Simulation summary

## Bi2Sb2Se3 [R-3m], temperature: 300, doping: 20
r²SCAN results
two-signed Seebeck coefficient S (T = 300 K): 0 uV/K

## Li4CeSn2 [R-3m], temperature: 300, doping: 20
LDA results
two-signed Seebeck coefficient S (T = 300 K): -237 uV/K